Calculated properties

wurtzite cadmium sulfide (No. 186) (external pressure of 4 GPa) was studied in PBEsol, where its lowest optical phonon at the zone centre (negative if imaginary) equals 28.90 cm⁻¹, its mean lattice thermal conductivity at 300 K equals 7.202 W/(m K), its lattice thermal conductivity across the c axis at 300 K equals 6.861 W/(m K), its lattice thermal conductivity along the c axis at 300 K equals 7.885 W/(m K) and its mean lattice thermal conductivity at 300 K with a single isotope of each element equals 7.427 W/(m K). When CdS (P63mc) at ambient pressure is measured, the thermal conductivity is 20 W/(m K) (300 K, approximate). When CdS (greenockite, P63mc) at ambient pressure is measured, the thermal conductivity is 14 W/(m K) (in the basal plane) and the thermal conductivity is 16 W/(m K) (along c).
ScInN2 (P3m1) was studied in PBEsol, where its lowest optical phonon at the zone centre (negative if imaginary) equals 121.9 cm⁻¹, its mean electronic relative permittivity equals 6.910 and its long-wavelength refractive index (mean over directions) equals 2.629.